DFT results

* Y3Ag [Pnma, No. 62]: r2SCAN meta-GGA total magnetic moment 0.00 μB/formula unit
* LaCrC2 [Amm2, No. 38]: HSE06 hybrid DFT (remark: other calculations of this phase find no net moment) magnetic moment per formula unit 1.72 μB
* Ag2FeSnS4 [Fmm2, No. 42]: HSEsol total spin moment 0.00 μB/formula unit
* Fe2PtPd3Ir2 [Pmmm, No. 47]: vdW-DF-C09 (remark: another spin order may be lower) total spin moment per formula unit 7.98 μB
* Li2AuSn2 [I41/amd]: r2SCAN meta-GGA magnetic moment 0.00 μB/formula unit
* Hf2N [P-3m1, No. 164]: r2SCAN meta-GGA net magnetic moment 0.00 μB per formula unit
* BaLa4Ti4O15 [P3c1, No. 158]: HSEsol total spin moment 0.00 μB per formula unit
* MgCo4Zn3 [P4/mmm, No. 123]: r2SCAN meta-GGA (remark: another spin order may be lower) magnetic moment 6.31 μB/formula unit
* Gd4CoAt5 [P-1, No. 2]: r²SCAN+rVV10 magnetic moment 0.00 μB per formula unit
* Mg2FeAsO6 [R3]: r²SCAN+U net moment per formula unit 0.00 μB
* NaCrSe2 [P-3m1, No. 164]: r²SCAN+SOC (remark: another spin order may be lower) magnetic moment 3.00 μB per formula unit
* Mg4Ni5Si3 [Amm2, No. 38]: r2SCAN meta-GGA magnetic moment 0.00 μB per formula unit